monoclinic Ag₂SiS₃ [Cc], electron transport by HSE06 with spin–orbit coupling → peak thermoelectric power factor per relaxation time at room temperature 2.0 ×10¹⁰ W/(m K² s), peak thermoelectric power factor per relaxation time at 600 K 5.4 ×10¹⁰ W/(m K² s), peak thermoelectric power factor per relaxation time at 900 K 9.5 ×10¹⁰ W/(m K² s)